{"compound": "TiIrGe", "space_group": "F-43m, #216", "method": "r2SCAN", "magnetic moment [μB per formula unit]": 0.00}
{"compound": "TiMn2In", "space_group": "P4/mmm, #123", "method": "WC", "remark": "doubtful; another spin order may be lower", "net magnetic moment [μB per formula unit]": 3.05}
{"compound": "Mn4CrO8", "space_group": "C2/m, #12", "method": "r2SCAN+U", "total magnetic moment per formula unit [μB]": 0.00}
{"compound": "CsVF6", "space_group": "F-43m", "method": "r2SCAN+rVV10", "net magnetic moment [μB per formula unit]": 0.00}
{"compound": "TaO(AsO4)", "space_group": "Pnma, #62", "method": "HSE06", "total spin moment per formula unit [μB]": 0.00}
{"compound": "Tl2CuMnCl6", "space_group": "P4/mnc, #128", "method": "r2SCAN+U", "net magnetic moment [μB per formula unit]": 4.0}
{"compound": "MnCu4S5", "space_group": "I-4, #82", "method": "LDA", "remark": "other calculations of this phase find no net moment", "total magnetic moment [μB per formula unit]": 2.11}
{"compound": "MnGaGe", "space_group": "I4/mmm, #139", "method": "HSE12s", "magnetic moment per formula unit [μB]": 3.72}
{"compound": "Mo2FeB2", "space_group": "P4/mbm", "method": "r2SCAN", "net moment m per formula unit [μB]": 0.00}
{"compound": "PtTe", "space_group": "P-3m1, #164", "method": "r2SCAN+D4", "net moment per formula unit [μB]": 0.00}
{"compound": "K3Mn2Si2O8", "space_group": "P-4, #81", "method": "r2SCAN+U", "total spin moment [μB/formula unit]": 0.00}
{"compound": "Tl3TaS4", "space_group": "I-43m, #217", "method": "HSE06", "magnetic moment [μB per formula unit]": 0.00}
{"compound": "Co4SbAs3", "space_group": "Pm, #6", "method": "r2SCAN", "total spin moment [μB per formula unit]": 0.04}
{"compound": "ZrRhP", "space_group": "Pnma, #62", "method": "r2SCAN", "magnetic moment per formula unit [μB]": 0.00}
{"compound": "MnTiNbAu", "space_group": "Cmm2, #35", "method": "PBEsol", "remark": "another spin order may be lower", "magnetic moment [μB/formula unit]": 2.30}
{"compound": "Sr2FeSeO6", "space_group": "Fm-3m, #225", "method": "PBE", "remark": "another spin order may be lower", "magnetic moment per formula unit [μB]": 4.07}
{"compound": "CsTaNiAs2", "space_group": "I-4m2", "method": "r2SCAN+rVV10", "magnetic moment per formula unit [μB]": 0.00}
{"compound": "La2Fe2Co12Zn3", "space_group": "Cm, #8", "method": "r2SCAN", "magnetic moment per formula unit [μB]": 24.82}
{"compound": "Pb3V4O13", "space_group": "R3m, #160", "method": "r2SCAN", "net moment [μB/formula unit]": 0.00}
{"compound": "Ag2Cr2O7", "space_group": "P-1, #2", "method": "r2SCAN", "net magnetic moment [μB/formula unit]": 0.00}
{"compound": "Sc6Al4N3", "space_group": "P4/mmm, #123", "method": "r2SCAN", "remark": "the magnetic order is undecided", "total spin moment [μB per formula unit]": 0.46}
{"compound": "BeP2", "space_group": "Pna21", "method": "r2SCAN+rVV10", "net moment m per formula unit [μB]": 0.00}
{"compound": "TaNiGe", "space_group": "Pnma, #62", "method": "OFR2", "total spin moment [μB/formula unit]": 0.00}
{"compound": "half-Heusler NbCoGe", "method": "r2SCAN", "magnetic moment per formula unit [μB]": 0.00}
{"compound": "Rb4K2CdP2Te", "space_group": "R-3m, #166", "method": "r2SCAN", "total magnetic moment per formula unit [μB]": 0.00}
{"compound": "HfMoTi2O8", "space_group": "Cmmm, #65", "method": "r2SCAN", "remark": "another spin order may be lower", "net moment m per formula unit [μB]": 2.00}
{"compound": "chalcostibite CuSbS2", "space_group": "Pnma, #62", "method": "r2SCAN+rVV10", "magnetic moment [μB/formula unit]": 0.00}
{"compound": "AuNi3", "space_group": "Pm-3m", "method": "HISS", "remark": "another spin order may be lower", "magnetic moment per formula unit [μB]": 2.53}
{"compound": "VTcO4", "space_group": "Pc, #7", "method": "r2SCAN+U", "net magnetic moment [μB/formula unit]": 0.00}
{"compound": "YMn6Sn6", "space_group": "P6/mmm, #191", "method": "revPBE", "magnetic moment [μB per formula unit]": 13.18}
{"compound": "Ba2PrSbO6", "space_group": "R-3, #148", "method": "PBEsol+SOC", "remark": "other calculations of this phase find no net moment", "total magnetic moment per formula unit [μB]": 1.95}
{"compound": "Y2O3", "space_group": "R3, #146", "method": "r2SCAN", "magnetic moment [μB per formula unit]": 0.00}